According to r2SCAN meta-GGA, orthorhombic B4 Os1 Yb1 in Pbam has a nearest neighbours (B–B) of 1.74 Å, a nearest neighbours (Os–B) of 2.25 Å and a nearest neighbours (Yb–B) of 2.60 Å.

At the r2SCAN meta-GGA level, an orthorhombic B3 Fe1 Mn1(001) slab in Cmcm (slab thickness = 8.8 Å) shows a calculated band gap of 0.0 eV.

According to r2SCAN+rVV10, ZrWSe4 in P2/m (on the lattice of ZrTiSe4) has a lowest optical phonon at the zone centre (negative if imaginary) of 42.08 cm⁻¹.

According to HSE06 hybrid DFT, orthorhombic Pb1 Sn1 Te4 Zn2 in Pmmm has a calculated band gap of 0.0 eV.

According to r2SCAN meta-GGA, cubic Na10 Sn12 Yb1 in I4̄3m has a field gradient Vzz (Yb) of 0.00 ×10²¹ V/m², a field gradient Vzz (Sn) of -8.87 ×10²¹ V/m² and a field gradient's asymmetry (Sn) of 0.67.

According to r2SCAN meta-GGA, tetragonal Ba5 Ca2 Nb3 O15 in I4/m has a states at the Fermi level per eV per atom of its element (Ba 5d) of 0.033, a states at the Fermi level per eV per atom of its element (Ca 3d) of 0.017, a states at the Fermi level per eV per atom of its element (Nb 4d) of 0.005 and a states at the Fermi level per eV per atom of its element (O 2p) of 0.47.

According to PET-OMAD-S (machine-learned potential), rhombohedral B2 Ba2 Mg1 O6 in R3̄m has a lowest optical phonon at the zone centre (negative if imaginary) of 74.41 cm⁻¹.

At the r2SCAN meta-GGA level, trigonal Gd1 N3 Y2 in P3̄m1 shows a magnetisation of 0.91 T.

According to r2SCAN+rVV10, monoclinic Ba2 Ge1 S2 Se2 in P2₁/m has a bulk modulus of 31 GPa.

At the HSE06 hybrid DFT level, substitutional Mg on the Hf site complexed with substitutional Ba on the Hf site in m-HfO₂ (remark: the host may rearrange around Ba_Hf–Mg_Hf(0)) shows a metastable transition level above valence band (0/-1) of 1.43 eV and a metastable transition level below conduction band (0/-1) of 4.26 eV.

At the r2SCAN meta-GGA level, Pd3InSn2 in Cmcm shows a plasma frequency of 6.42 eV, a rms Fermi velocity of 8.43 ×10⁵ m/s, a resistivity times mean free path of 11.2 ×10⁻¹⁶ Ω m², a lowest plasma frequency of 5.38 eV, a highest plasma frequency of 6.99 eV and a resistivity times mean free path along best axis of 9.66 ×10⁻¹⁶ Ω m².

According to r2SCAN+rVV10, Fm-3m ZrN(100) on R-3m BaGeF6(10-10) (remark: this method failed a lab check: work of separation) has a work of separation of 1.70 J/m².